Calculated properties

r²SCAN with HSE06 band edges gives an Y substitutional on Ca in calcium metaphosphate (#9) (Wyckoff 4a (0.24, 0.31, 0.52), at the chemical potential limit that most favors the defect) (remark: further charges may be stable) a formation energy with Fermi level at valence band top (charge +1) of -3.06 eV.
DFT (r2SCAN) gives ordered Cu3Ga0.5Al0.5 (#187) a bulk modulus of 150 GPa.